C15 LaNi2 (space group Fd-3m) was studied in MACE-MPA-0 (machine-learned potential), where its cell volume V equals 397.5 Å³ and its number of formula units Z equals 8. Within HSE06, LiLa2TaO6 (space group P21/c) is found to have a volume of the unit cell (20 atoms) of 259.1 Å³. Within r²SCAN, hexagonal BaCuSi (space group P6_3/mmc) is found to have a unit cell volume of 150.8 Å³, a number of formula units Z of 2 and a volume per atom of 25.13 Å³. MnNb2O6 (space group Pbcn) was studied in r²SCAN+rVV10, where its cell volume V (36 atoms) equals 416.2 Å³ and its volume per atom equals 11.56 Å³. rhombohedral MoCoSi4 (space group R-3m) was studied in MACE-MPA-0 (machine-learned potential), where its unit cell volume (hexagonal axes, 36 atoms) equals 505.0 Å³. Within PBEsol, rhombohedral H2TaNbO6 (space group R3) is found to have a volume of the conventional unit cell (hexagonal axes) of 267.4 Å³, a number of formula units Z of 3 and a volume per atom of 8.913 Å³. Within HSE06, monoclinic BaMoO4 (space group P2_1/m) is found to have a conventional cell volume (Z = 2) of 212.7 Å³. Within r²SCAN+rVV10, monoclinic Ru2Pd3Sb5 (space group P2_1/m) is found to have a unit-cell volume (Z = 4) of 770.8 Å³. cubic Fe3Ge (space group Pm-3m) was studied in r²SCAN (remark: doubtful), where its unit cell volume equals 49.35 Å³ and its number of atoms in the cell equals 4. Within r²SCAN+rVV10, BaRhSi (space group P4/nmm) is found to have a unit-cell volume of 167.6 Å³, a number of formula units Z of 2 and a volume per atom of 27.93 Å³. orthorhombic HgZn2S2Se (space group Imm2) was studied in PBEsol, where its volume of the unit cell (12 atoms) equals 264.6 Å³. monoclinic Sc4As2S3 (space group C2) was studied in r²SCAN+rVV10, where its unit cell volume (Z = 16) equals 3012 Å³. Within HSE06, rhombohedral Pb3Ta4O13 (space group R3m) is found to have a volume of the conventional unit cell (hexagonal axes, Z = 3) of 888.0 Å³. Within LDA, rhombohedral AuBe (space group R-3m) is found to have a unit cell volume (hexagonal axes) of 76.88 Å³ and a number of atoms in the cell of 6. Within PBEsol, tetragonal TiNi4Cd3 (space group I4/mmm) is found to have a volume of the unit cell of 224.6 Å³ and a number of formula units Z of 2. Within PET-OMAD-S (machine-learned potential), monoclinic Mg4SbPN6 (space group Cm) is found to have a volume of the conventional unit cell (24 atoms) of 293.4 Å³. monoclinic Sr3Sn4Se7 (space group Cm) was studied in r²SCAN+rVV10, where its unit cell volume (Z = 2) equals 811.7 Å³. Within r²SCAN, rocksalt LaAs is found to have a volume of the conventional unit cell (Z = 4) of 238.5 Å³. Within r²SCAN+rVV10, triclinic Ca2Al(OH)6Br·2H2O (space group P-1) is found to have a unit cell volume of 226.2 Å³ and a number of formula units Z of 1. orthorhombic Cr5B6 (space group Cmmm) was studied in r²SCAN, where its unit-cell volume (22 atoms) equals 178.6 Å³. trigonal Pb3STe2 (space group P-3m1) was studied in r²SCAN+rVV10, where its volume of the conventional unit cell (Z = 1) equals 187.9 Å³. Within r²SCAN+rVV10, In2AlN3 (space group Imm2) is found to have a unit cell volume of 162.7 Å³ and a number of formula units Z of 2. 211 MAX phase Nb2AlC was studied in r²SCAN, where its conventional cell volume equals 116.4 Å³ and its number of atoms in the cell equals 8. orthorhombic Y5Ni2Pb (space group Pmmn) was studied in r²SCAN, where its unit cell volume equals 411.8 Å³ and its number of atoms in the cell equals 16.